First-principles data

Calculations on Cu3SSe2 [Cmcm] with PBE yield a unit-cell volume of 456.6 Å³, a number of atoms in the cell of 24 and a volume per atom of 19.02 Å³. With HSE06, we obtain for Ga3PdRh2 [P4/mmm] a unit-cell volume (Z = 1) of 83.33 Å³. With rev-vdW-DF2, we obtain for MgSeSnTe [P-6m2] a cell volume of 286.5 Å³, a number of atoms in the cell of 8 and a volume per atom of 35.81 Å³. With r²SCAN, we obtain for CoNiTiW [Pmmm] a conventional cell volume (4 atoms) of 51.51 Å³. With HSE06, we obtain for Sr4HfPbO8 [P2/m] a volume of the unit cell (Z = 1) of 212.5 Å³. With r²SCAN, we obtain for Sc5Ni4Au [P4/mmm] a unit cell volume (Z = 1) of 163.4 Å³. With PET-MAD-S 1.6 (machine-learned potential), we obtain for 413 MAX phase AlN3Ti4 a volume of the unit cell (16 atoms) of 180.7 Å³. With PBEsol, we obtain for TiZnZr4 [Cmmm] a cell volume V (12 atoms) of 236.9 Å³ and a volume per atom of 19.74 Å³. Calculations on As10P4Sr3 [P2_1/c] with r2SCAN+rVV10 yield a unit cell volume (34 atoms) of 861.2 Å³. With LDA, we obtain for Cd2HgTe4Zn [R3m] a unit-cell volume (hexagonal axes) of 767.4 Å³, a number of formula units Z of 3 and a volume per atom of 31.97 Å³. Calculations on S3SeSn2 [Ima2] with SevenNet-0 (machine-learned potential) yield a unit-cell volume of 609.4 Å³ and a number of formula units Z of 4. Calculations on AsCd2Ge2P3 [C2] with PBEsol yield a volume of the conventional unit cell of 364.6 Å³ and a number of atoms in the cell of 16. With r2SCAN+U+rVV10, we obtain for Mn2(PO4)(OH)·5H2O [P1] a unit cell volume of 205.4 Å³ and a number of atoms in the cell of 24. With PBEsol, we obtain for B20 cobalt monogermanide a volume of the conventional unit cell of 96.55 Å³ and a number of atoms in the cell of 8. Calculations on Na2InCl5 [Cmcm] with r2SCAN+rVV10 yield a unit cell volume of 887.4 Å³ and a number of formula units Z of 4. Calculations on CoCu8 [I4/mmm] with HISS yield a volume of the unit cell (18 atoms) of 217.1 Å³.